According to DFT (r2SCAN), La₂PtSi₃ (Fmmm) has a unit cell volume of 1058 Å³, a number of atoms in the cell of 48 and a volume per atom of 22.04 Å³. According to PET-OMAD-S (machine-learned potential), Ba₃Cd₃SbAs₂H₃ (R3) has a unit cell volume (hexagonal axes) of 838.2 Å³ and a number of atoms in the cell of 36. At the DFT (PBE) level, HfZr₃S₈ (Pm) shows a unit cell volume (12 atoms) of 246.8 Å³. At the optB86b-vdW level, NaReO4 (I-4) shows a unit cell volume (12 atoms) of 397.6 Å³ and a volume per atom of 33.13 Å³. At the r²SCAN+rVV10+SOC level, PbBi₂S₄ (R-3m) shows a unit cell volume (hexagonal axes) of 546.7 Å³ and a number of atoms in the cell of 21. At the HSE06+D3 level, SnONH (C2/m) shows a unit cell volume (Z = 4) of 176.3 Å³ and a volume per atom of 11.02 Å³. At the DFT (PBEsol) level, Ta₂NbWC₄ (R3m) shows a unit cell volume (hexagonal axes) of 258.9 Å³, a number of atoms in the cell of 24 and a volume per atom of 10.79 Å³. At the DFT (r2SCAN) level, CaLuBe₂B₂ (P-6m2) shows a unit cell volume (6 atoms) of 83.58 Å³.